Within r2SCAN with HSE06 band edges, the F vacancy in F$_{5}$LiTi [#15] (8f site at (0.03, 0.26, 0.46), most favorable growth conditions for the defect) (remark: further charges may be stable; Its formation energy is below zero at every Fermi level, so either the crystal takes up this defect in bulk, or a competing phase that would limit it isn't listed) is found to have a formation energy with the Fermi level at midgap of -0.88 eV.
Within r2SCAN+rVV10 with HSE06 band edges, the As vacancy in As$_{3}$SbSe$_{6}$ [#11] (Wyckoff position 2e (0.59, 0.25, 0.63), at the chemical potential limit most favorable to the defect) is found to have a formation energy with the Fermi level at midgap of 0.17 eV.
An Er dopant on a La site in Bi$_{4}$Cu$_{3}$La$_{3}$ [#220] (in the growth regime where the defect forms most readily) was studied in r2SCAN+rVV10 with HSE06 band edges, where its formation energy with the Fermi level at midgap equals 0.31 eV.
Within r2SCAN with HSE06 band edges, antisite Al on the Ga sublattice in AlGaO$_{3}$ [#33] (Wyckoff site 4a, (x, y, z) = (0.18, 0.84, 0.19), atomic chemical potentials minimizing the defect formation energy) (remark: Its formation energy is below zero at every Fermi level, so either the crystal takes up this defect in bulk, or a competing phase that would limit it isn't listed) is found to have a formation energy with the Fermi level at midgap of -0.16 eV.
Li on Sr's site in tetragonal SrHfO3 [I4/mcm] (in the growth that favours it most) was studied in r2SCAN with HSE06 band edges (remark: The perfect crystal gains by a distortion that a defect or a carrier set off in another calculation, so it is probably unstable at 0 K, and these numbers are for the undistorted form), where its formation energy with the Fermi level at midgap equals 0.19 eV.
A Ta dopant on a Si site in 4H-silicon carbide (Wyckoff site 2a, (x, y, z) = (0, 0, 0), atomic chemical potentials minimizing the defect formation energy) was studied in r2SCAN with HSE06 band edges (remark: further charges may be stable), where its formation energy with the Fermi level at midgap equals 3.09 eV.
The S vacancy in Ag$_{2}$CdSSe$_{3}$Si [#8] (in the growth regime where the defect forms most readily) was studied in r2SCAN+rVV10 with HSE06 band edges, where its formation energy with the Fermi level at midgap equals 1.32 eV.
Within r2SCAN+rVV10 with HSE06 band edges, H in an interstitial position in WZ indium phosphide (in the growth regime where the defect forms most readily) is found to have a formation energy with the Fermi level at midgap of 1.70 eV.
Within r2SCAN with HSE06 band edges, a Li dopant on a Cd site in As$_{4}$CdGa$_{4}$Se [#160] (in the growth regime where the defect forms most readily) is found to have a formation energy with the Fermi level at midgap of 0.16 eV.
Within r2SCAN with HSE06 band edges, a F dopant on an O site in Li$_{8}$PbO$_{6}$ (octalithium plumbate) [#148] (in the growth regime where the defect forms most readily) is found to have a formation energy with the Fermi level at midgap of 0.57 eV.
Within r2SCAN+rVV10 with HSE06 band edges, a K dopant on a Ba site in BaSb$_{2}$Se$_{4}$ [#14] (Wyckoff position 4e (0.16, 0.19, 0.11), at the chemical potential limit most favorable to the defect) (remark: further charges may be stable) is found to have a formation energy with the Fermi level at midgap of -0.40 eV.
Within r2SCAN with HSE06 band edges, a F dopant on an O site in HILi$_{2}$O [#62] (in the growth regime where the defect forms most readily) is found to have a formation energy with the Fermi level at midgap of 3.07 eV.
An O dopant on a S site in S$_{4}$SiTl$_{4}$ [#9] (Wyckoff site 4a, (x, y, z) = (0.47, 0.06, 0.62), atomic chemical potentials minimizing the defect formation energy) was studied in r2SCAN+rVV10 with HSE06 band edges (remark: further charges may be stable), where its formation energy with the Fermi level at midgap equals 1.05 eV.
The Bi vacancy in AgBi$_{3}$O$_{10}$P$_{2}$ [#1] (1a position, fractional coordinates 0.18, 0.59, 0.07, equilibrated with the crystal's decomposition phases) was studied in r2SCAN with HSE06 band edges, where its formation energy with the Fermi level at midgap equals 0.51 eV.
O on Se's site in SiSe2 [I4/mcm] (in the growth that favours it most) was studied in r2SCAN+rVV10 with HSE06 band edges, where its formation energy with the Fermi level at midgap equals 1.06 eV.
Se on P's site in BaSi2P2 [P42mc] (in the growth that favours it most) was studied in r2SCAN with HSE06 band edges, where its formation energy with the Fermi level at midgap equals 1.35 eV.
A Sr dopant on an Ag site in AgAl$_{3}$As$_{2}$Se$_{2}$ [#115] (in the growth regime where the defect forms most readily) was studied in r2SCAN with HSE06 band edges, where its formation energy with the Fermi level at midgap equals 1.82 eV.
Al on Si's site in TiFeRuSi [F-43m] (in the growth that favours it most) was studied in r2SCAN with HSE06 band edges, where its formation energy with the Fermi level at midgap equals -0.46 eV.
An O dopant on an As site in chalcopyrite As$_{2}$BeSn (in the growth regime where the defect forms most readily) was studied in r2SCAN with HSE06 band edges, where its formation energy with the Fermi level at midgap equals 3.24 eV.
A Sn dopant on an As site in As$_{2}$CaGa$_{2}$ [#166] (in the growth regime where the defect forms most readily) was studied in r2SCAN with HSE06 band edges, where its formation energy with the Fermi level at midgap equals 0.25 eV.
Antisite Ba on the Sb sublattice in Ba$_{2}$GeS$_{10}$Sb$_{4}$ [#135] (8h site at (0.04, 0.84, 0), under the most favorable growth conditions for the defect) was studied in r2SCAN+rVV10 with HSE06 band edges, where its formation energy with the Fermi level at midgap equals 0.71 eV.
Within r2SCAN with HSE06 band edges, an O dopant on a S site in IrSSi [#14] (in the growth regime where the defect forms most readily) (remark: further charges may be stable) is found to have a formation energy with the Fermi level at midgap of 2.84 eV.
Within r2SCAN+rVV10 with HSE06 band edges, the N vacancy in C$_{9}$H$_{10}$N$_{4}$S$_{2}$ [#2] (Wyckoff position 2i (0.39, 0.29, 0.87), chemical potentials set by the decomposition products) is found to have a formation energy with the Fermi level at midgap of 2.89 eV.
Within r2SCAN with HSE06 band edges, an O dopant on a Sb site in Li$_{3}$Sb$_{2}$Sm [#164] (in the growth regime where the defect forms most readily) is found to have a formation energy with the Fermi level at midgap of 1.83 eV.